Computed values

Mo₂WCo₃AlGe₂ in Pm, monoclinic by PBEsol => density of electronic states g(E) within roughly 0.2 eV on either side of the Fermi level 1.110 states/eV per atom
AuPd₄ in Immm, orthorhombic by HSE06 (remark: doubtful: it relaxed to a cell whose proportions differ from the given one's by over 8%) => density of electronic states g(E) within roughly 0.2 eV on either side of the Fermi level 0.959 states/eV per atom, total energy with respect to the I4/mmm structure -8.28 meV atom⁻¹
Ga₄N₃As in P3m1, trigonal by LDA => density of electronic states g(E) within roughly 0.2 eV on either side of the Fermi level 0.115 states/eV per atom
LaYTi2O6 in P4/mmm, on the lattice of LaYSc2O6 by SCAN => density of electronic states g(E) within roughly 0.2 eV on either side of the Fermi level 0.479 states/eV per atom
SrAu₂CuGe in Imm2, orthorhombic, fixed SrAu₂AgGe cell by r2SCAN+SOC => density of electronic states g(E) within roughly 0.2 eV on either side of the Fermi level 0.417 states/eV per atom
La2TaNb3Au4 in C222, on the lattice of La2TaNb3Ir4 by optB86b-vdW => density of electronic states g(E) within roughly 0.2 eV on either side of the Fermi level 1.405 states/eV per atom
AuIn₂ in Fm-3m, cubic, uniaxial [110] strain of +1.5%, laterally clamped by PBEsol => density of electronic states g(E) within roughly 0.2 eV on either side of the Fermi level 0.347 states/eV per atom, mean carrier speed at the Fermi energy 11.51 10⁵ m/s, energy relative to the unstrained structure 1.144 meV atom⁻¹, tension-positive uniaxial stress 1.261 GPa
Y2CuGa, (110) film, about 7 Å thick, with Au for the outermost Ga by rev-vdW-DF2 => density of electronic states g(E) within roughly 0.2 eV on either side of the Fermi level 0.821 states/eV per atom
ordered InP₀.₂₅As₀.₇₅ in R-3m, rhombohedral by PBEsol => density of electronic states g(E) within roughly 0.2 eV on either side of the Fermi level 0.558 states/eV per atom, Hill shear modulus 28.70 GPa, E_Hill 76.29 GPa, C11 112.1 GPa, C12 49.23 GPa, C13 62.45 GPa
V₂MoGe₂Si₄ in C2, monoclinic, under an applied pressure of 6 GPa by LDA => density of electronic states g(E) within roughly 0.2 eV on either side of the Fermi level 0.488 states/eV per atom
BaAgZn₂Ga in Imm2, orthorhombic, under an applied pressure of 2 GPa by HSEsol+SOC => density of electronic states g(E) within roughly 0.2 eV on either side of the Fermi level 0.349 states/eV per atom
dizirconium silicide (Zr₂Si) in I4/mcm, tetragonal, biaxial ε_∥ = -1.6%, (001) plane by LDA => density of electronic states g(E) within roughly 0.2 eV on either side of the Fermi level 0.558 states/eV per atom
NbVCo2Sb2 in P-4m2 by TM => density of electronic states g(E) within roughly 0.2 eV on either side of the Fermi level 0.738 states/eV per atom, spin polarisation in the vicinity of the Fermi level 87.92 %, largest local magnetic moment (spin contribution) 1.670 Bohr magnetons
LaRhPF in P4/nmm, tetragonal by r2SCAN+SOC => density of electronic states g(E) within roughly 0.2 eV on either side of the Fermi level 0.365 states/eV per atom
Hf₂Ni₃CuAl₂ in P3m1, trigonal by PBEsol => density of electronic states g(E) within roughly 0.2 eV on either side of the Fermi level 0.470 states/eV per atom
Mg₂Ta₂Sc in I4/mmm, tetragonal by LDA => density of electronic states g(E) within roughly 0.2 eV on either side of the Fermi level 0.768 states/eV per atom